Computed values

According to r2SCAN, trigonal ZrSn$_2$O$_6$ (P$\bar{3}$1m, trigonal) has an ion-clamped dielectric constant of 4.33, an ionic dielectric constant of 13.6, a real part of the refractive index of 2.08, a Δn of 0.057, a reflectance in the transparent region below the gap of 0.123 and an electronic polarizability of 13.8 Å³ per formula unit.

According to r2SCAN, trigonal Zr$_6$O (P$\bar{3}$1c, trigonal) has a D(E$_F$) of 0.43 per eV per atom.

According to r2SCAN+U shifted to the HSE06 gap, CsLuNiO3 (Cmcm) has a refractive index extrapolated to infinite wavelength of 1.87, an ion-clamped dielectric constant of 3.51, a refractive index at 589 nm of 1.91, a Δn(λ → ∞) of 0.094, a refractive-index anisotropy at 589 nm of 0.110 and a ν$_d$ of 29.

According to RPBE, orthorhombic BaSiN$_2$(010) surface (Cmce, orthorhombic) has a CO adsorption energy (RPBE) of -0.45 eV, a H$_2$O adsorption energy (RPBE) of -0.60 eV and a DFT-RPBE adsorption energy of CO relative to that of H$_2$O of 0.15 eV.

At the PET-OMat-S (machine-learned potential) level, tetragonal Ni$_2$InSn (P4/mmm, tetragonal) shows a ΔE$_f$ of -0.06 eV atom⁻¹.

At the HSE06 level, monoclinic RbCuAl(PO$_4$)$_2$ (P2$_1$/c, monoclinic) shows a theoretical smallest direct gap of 4.22 eV.

At the r2SCAN level, Sr2YOsO6 (P21/c) shows a Weiss constant θ of -265 K.

According to r2SCAN, tetragonal Sr$_2$ScPd$_4$Sn$_3$ (P$\bar{4}$m2, tetragonal) has a ρ × λ (worst axis) of 54.6 ×10⁻¹⁶ Ω m².

According to r2SCAN, rhombohedral CaPdO$_3$ (R$\bar{3}$, rhombohedral) has a hull distance of 70 meV/atom, a cohesive energy E$_c$ of 4.56 eV atom⁻¹ and a crystallographic density D$_x$ of 5.15 g/cc.

According to r2SCAN, triclinic PdInF$_6$ (P$\bar{1}$, triclinic) has a B/G ratio of 1.47, a longitudinal sound velocity of 3.53 km s⁻¹, a shear wave velocity of 2.11 km s⁻¹, an average speed of sound of 2.34 km s⁻¹, a T$_{Debye}$ of 292 K and a minimal lattice thermal conductivity (k$_{min}$) of 0.76 W/m-K.

At the r2SCAN+rVV10 level, monoclinic Tl$_2$HoYSe$_4$ (P2/m, monoclinic) shows a ΔE$_f$ of -1.61 eV atom⁻¹.

According to r2SCAN+rVV10, K$_3$OI(100) on top of AlInP$_2$(100) [zincblende (110)] has a work per unit area to separate the interface into two free surfaces of 1.12 J m-2, a minimum interfacial distance of 1.69 Å and an interfacial dipole of -2.23 eV.

At the r2SCAN+rVV10 with HSE06 band edges level, P-4m2 AlInP2(100) [zincblende (110)] on F-43m BeSe(100) shows a VBO (AlInP$_2$ relative to BeSe) of 0.95 eV and a CBO (AlInP$_2$ relative to BeSe) of -0.20 eV.

According to r2SCAN+U, triclinic CrZrO$_4$ (P1, triclinic) has a ΔE$_f$ of -2.88 eV atom⁻¹.

At the r2SCAN level, cubic AgAlCr$_4$S$_8$ (F$\bar{4}$3m, cubic) shows a V$_{zz}$ at the Cr nucleus of -0.59 ×10²¹ V/m², an EFG asymmetry parameter η at the Cr site of 0.34, an unsigned quadrupole coupling constant (QCC) of Cr of 2.14 MHz and a Cr NQR frequency ν$_{NQR}$ (highest line) of 1.09 MHz.

According to r2SCAN+rVV10, rhombohedral AcSAt (R$\bar{3}$m, rhombohedral) has a ΔE$_f$ of -2.13 eV atom⁻¹.